DFT results

crystal & space group & system & theory & remark & result \\
\hline
C$_{12}$H$_{13}$CuN$_3$O$_6$ & P$\bar{1}$, triclinic & - & DFT-HSE06 & - & calculated E$_g$ 2.37 eV \\
C$_2$GaSbTi$_4$ & P$\bar{6}$m2, hexagonal & - & DFT-r2SCAN & - & bulk modulus B 147 GPa \\
AgLiTe & Cmme, orthorhombic & - & DFT-r2SCAN & - & direction-averaged hole mass m$_h$ (harmonic mean) 0.540 m0 \\
Tl3CeRh2S6 & C2/m & - & DFT-r2SCAN & - & formation enthalpy -0.87 eV/atom \\
Sr2ErBiO6 & P21/c & - & DFT-r2SCAN & - & electron effective mass along b 0.60 m0; electron effective mass at 12° from the normal to the ab plane 0.62 m0; electron effective mass in a direction tilted 12 degrees from the a axis 0.70 m0 \\
C$_2$GaTi$_4$ & Cmcm, orthorhombic & - & DFT (LDA) & - & N(E) within ~0.4 eV of E$_F$ 0.545 states/eV per atom \\
AtBr$_5$Cs$_6$ & C2/m, monoclinic & - & r²SCAN+rVV10 & - & E(VB) − E(VB−1) 0.00 eV \\
amorphous Si91B9 oxynitride with 24% N & - & - & r²SCAN+rVV10 & a learned potential made the glass & density (d) 2.402 g/cm³; Young's modulus E 90.322 GPa; average cation coordination 3.873; mean bond distance 1.641 Å; ΔE$_{form}$ -2.367 eV/atom \\
MgO$_8$Rh$_3$Zn$_2$ & R$\bar{3}$m, rhombohedral & - & DFT-r2SCAN & - & number of 3d electrons per zinc atom in filled states 9.9; band center ε_3d − E$_F$ of occupied Zn states -5.77 eV; number of 4d electrons per rhodium atom in filled states 7.2; band center ε_4d − E$_F$ of occupied Rh states -2.62 eV; number of 2p electrons per oxygen atom in filled states 5.1; band center ε_2p − E$_F$ of occupied O states -4.43 eV \\
B$_2$La$_2$N$_2$NiRh & P$\bar{4}$m2, tetragonal & - & PET-OMat-S (machine-learned potential) & without LO-TO splitting & highest Γ-point phonon frequency 936 cm⁻¹ \\
InPt$_2$Sr & R$\bar{3}$m, rhombohedral & - & DFT-r2SCAN & - & Fermi-level density of states 0.35 per eV per atom \\
Al$_4$MgNi & Cmcm, orthorhombic & - & DFT-r2SCAN & - & bare plasma frequency ω$_{pl}$ 5.93 eV; rms Fermi velocity ⟨v_F²⟩^(1/2) 8.59 ×10⁵ m/s; bulk resistivity × electron mean free path 12.9 ×10⁻¹⁶ Ω m²; ħω_p,min 4.30 eV; largest principal plasma frequency 7.09 eV; resistivity scaling figure of merit ρλ for the best axis 9.34 ×10⁻¹⁶ Ω m² \\
Cu2AuAl & I4/mmm & - & DFT-r2SCAN & - & bare Drude plasma energy 7.45 eV; minimum Drude plasma frequency over polarization directions 6.28 eV; first (lowest) plasmon energy 17.58 eV; quasi-static Q$_{LSPR}$ (−ε$_1$/ε$_2$) at 633 nm 1.1; fraction of incident sunlight absorbed by an opaque specimen 29 %; VLT (10 nm film) 31 % \\
CuS$_2$/6H-SiC(0001) stack & - & - & DFT-r2SCAN & - & interface energy 1.02 J/m^2 \\
Ca7Sb3O2 & Cmmm & - & vdW-DF-cx & - & theoretical density 4.06 g/cm³; energy relative to the most stable decomposition products 98 meV per atom; electronic density of states at the Fermi level N(E$_F$) 0.33 per eV per atom \\
CoFeGe2O6 & C2/c & at 300 K & r²SCAN+U & - & frequency below which phonons contribute 50% of κ$_L$ 66 cm⁻¹; frequency below which phonons contribute 90% of κ$_L$ 188 cm⁻¹ \\